First-principles data

Zr₂Pd₂InSb (I4̄2d, tetragonal) was studied in r²SCAN, where its rms displacement along one axis at 298 K (Zr) equals 0.069 Å, its rms displacement along one axis at 298 K (Pd) equals 0.072 Å, its rms displacement along one axis at 298 K (In) equals 0.073 Å and its rms displacement along one axis at 298 K (Sb) equals 0.071 Å. Sr2AuN (Cmcm) was studied in r²SCAN, where its rms displacement along one axis at 298 K (Sr) equals 0.097 Å, its rms displacement along one axis at 298 K (Au) equals 0.150 Å and its rms displacement along one axis at 298 K (N) equals 0.102 Å. Within r²SCAN, Mg₃Se₂S (Immm, orthorhombic) is found to have a rms displacement along one axis at 298 K (Mg) of 0.103 Å, a rms displacement along one axis at 298 K (Se) of 0.084 Å and a rms displacement along one axis at 298 K (S) of 0.087 Å. Mn₃B₇O₁₃F (R3c, rhombohedral) was studied in r2SCAN+U, where its rms displacement along one axis at 298 K (Mn) equals 0.078 Å, its rms displacement along one axis at 298 K (B) equals 0.063 Å, its rms displacement along one axis at 298 K (O) equals 0.068 Å and its rms displacement along one axis at 298 K (F) equals 0.104 Å. enargite-type copper selenophosphate was studied in r²SCAN, where its rms displacement along one axis at 298 K (Cu) equals 0.127 Å, its rms displacement along one axis at 298 K (P) equals 0.087 Å and its rms displacement along one axis at 298 K (Se) equals 0.098 Å. Cs₄Bi₂MnCl₁₂ (R3̄m, rhombohedral) was studied in r2SCAN+U+rVV10, where its rms displacement along one axis at 298 K (Cs) equals 0.175 Å, its rms displacement along one axis at 298 K (Bi) equals 0.121 Å, its rms displacement along one axis at 298 K (Mn) equals 0.119 Å and its rms displacement along one axis at 298 K (Cl) equals 0.185 Å. Within r²SCAN, Na5Co2S4Br (I4mm) is found to have a rms displacement along one axis at 298 K (Na) of 0.150 Å, a rms displacement along one axis at 298 K (Co) of 0.107 Å, a rms displacement along one axis at 298 K (S) of 0.110 Å and a rms displacement along one axis at 298 K (Br) of 0.159 Å. YGeF₇ (P2₁/c, monoclinic) was studied in r²SCAN, where its rms displacement along one axis at 298 K (Y) equals 0.071 Å, its rms displacement along one axis at 298 K (Ge) equals 0.069 Å and its rms displacement along one axis at 298 K (F) equals 0.107 Å. Within r2SCAN+U, YCrO4 (I41/a) is found to have a rms displacement along one axis at 298 K (Y) of 0.068 Å, a rms displacement along one axis at 298 K (Cr) of 0.065 Å and a rms displacement along one axis at 298 K (O) of 0.084 Å. modderite (cobalt arsenide) was studied in r²SCAN, where its rms displacement along one axis at 298 K (Co) equals 0.071 Å and its rms displacement along one axis at 298 K (As) equals 0.065 Å. Ca2MnFeO5 (Pnma) was studied in r2SCAN+U, where its rms displacement along one axis at 298 K (Ca) equals 0.086 Å, its rms displacement along one axis at 298 K (Mn) equals 0.066 Å, its rms displacement along one axis at 298 K (Fe) equals 0.072 Å and its rms displacement along one axis at 298 K (O) equals 0.089 Å. Na5Eu4Si4O16F (I-4) was studied in r²SCAN, where its rms displacement along one axis at 298 K (Na) equals 0.144 Å, its rms displacement along one axis at 298 K (Eu) equals 0.071 Å, its rms displacement along one axis at 298 K (Si) equals 0.070 Å, its rms displacement along one axis at 298 K (O) equals 0.101 Å and its rms displacement along one axis at 298 K (F) equals 0.117 Å.